Simulation summary

formula	symmetry	functional	result
AuPt₁₂Sb₃	P4/mmm	r²SCAN	Pt 5d electron count per atom (filled states) 9.1; mean energy of the filled platinum 5d states measured from the Fermi level -3.43 eV; Au 5d electron count per atom (filled states) 9.7; mean energy of the filled gold 5d states measured from the Fermi level -4.25 eV; Sb 5s electron count per atom (filled states) 1.7; mean energy of the filled antimony 5s states measured from the Fermi level -10.46 eV
Mo₄Co₅Na₂O₁₆Cl₄	P-1	r2SCAN+U	Co 3d electron count per atom (filled states) 7.1; cobalt 3d band centre (filled states only, valence band top at zero) -2.64 eV; Mo 4d electron count per atom (filled states) 3.4; molybdenum 4d band centre (filled states only, valence band top at zero) -4.80 eV; O 2p electron count per atom (filled states) 4.9; oxygen 2p band centre (filled states only, valence band top at zero) -3.35 eV
parkerite-type Bi₂Rh₃S₂	-	r²SCAN	S 3p electron count per atom (filled states) 4.4; mean energy of the filled sulfur 3p states measured from the Fermi level -4.30 eV
GaZn₃Pt₁₂	P4/mmm	r²SCAN	Pt 5d electron count per atom (filled states) 9.0; mean energy of the filled platinum 5d states measured from the Fermi level -3.37 eV; Zn 3d electron count per atom (filled states) 10; mean energy of the filled zinc 3d states measured from the Fermi level -7.08 eV; Ga 4s electron count per atom (filled states) 1.3; mean energy of the filled gallium 4s states measured from the Fermi level -6.85 eV
Ga₁₂Zn₆Au	R-3	r²SCAN	Au 5d electron count per atom (filled states) 9.5; mean energy of the filled gold 5d states measured from the Fermi level -5.31 eV; Zn 3d electron count per atom (filled states) 9.9; mean energy of the filled zinc 3d states measured from the Fermi level -7.84 eV; Ga 4s electron count per atom (filled states) 1.3; mean energy of the filled gallium 4s states measured from the Fermi level -6.23 eV
Ba4AlIr2O10	Cmc21	r²SCAN	Ba 5p electron count per atom (filled states) 5.9; barium 5p band centre (filled states only, valence band top at zero) -11.77 eV; Al 3p electron count per atom (filled states) 0.7; aluminum 3p band centre (filled states only, valence band top at zero) -4.46 eV; Ir 5d electron count per atom (filled states) 6.6; iridium 5d band centre (filled states only, valence band top at zero) -4.27 eV
LiCa2Pt4Si3	P-4m2	r²SCAN	Pt 5d electron count per atom (filled states) 9.1; mean energy of the filled platinum 5d states measured from the Fermi level -4.07 eV; Si 3p electron count per atom (filled states) 3.1; mean energy of the filled silicon 3p states measured from the Fermi level -3.96 eV
SnTl₂MnPo₄	I-42m	r2SCAN+rVV10	Mn 3d electron count per atom (filled states) 5.3; manganese 3d band centre (filled states only, valence band top at zero) -3.34 eV; Tl 6s electron count per atom (filled states) 1.9; thallium 6s band centre (filled states only, valence band top at zero) -5.17 eV; Tl 6p electron count per atom (filled states) 1.2; thallium 6p band centre (filled states only, valence band top at zero) -3.84 eV
La₃Te₄Br	Pnma	r2SCAN+rVV10	La 5d electron count per atom (filled states) 1.8; La 4f electron count per atom (filled states) 0.2; lanthanum 4f band centre (filled states only, valence band top at zero) -1.66 eV; Te 5s electron count per atom (filled states) 1.7; tellurium 5s band centre (filled states only, valence band top at zero) -10.48 eV; Te 5p electron count per atom (filled states) 4.5
V₂PbNa₂O₇	R32	r²SCAN	Pb 6s electron count per atom (filled states) 1.8; lead 6s band centre (filled states only, valence band top at zero) -5.12 eV; Pb 6p electron count per atom (filled states) 0.8; lead 6p band centre (filled states only, valence band top at zero) -3.35 eV; V 3d electron count per atom (filled states) 3.0; vanadium 3d band centre (filled states only, valence band top at zero) -3.33 eV
AlMgCu₂Se₄	I-42m	r²SCAN	Cu 3d electron count per atom (filled states) 9.7; mean energy of the filled copper 3d states measured from the Fermi level -1.88 eV; Al 3p electron count per atom (filled states) 1.7; Se 4p electron count per atom (filled states) 4.9; mean energy of the filled selenium 4p states measured from the Fermi level -2.99 eV
YBO₂Se	Cmc2₁	r²SCAN	Y 4d electron count per atom (filled states) 1.5; yttrium 4d band centre (filled states only, valence band top at zero) -3.24 eV; B 2p electron count per atom (filled states) 1.1; boron 2p band centre (filled states only, valence band top at zero) -7.30 eV; O 2p electron count per atom (filled states) 4.9; oxygen 2p band centre (filled states only, valence band top at zero) -5.43 eV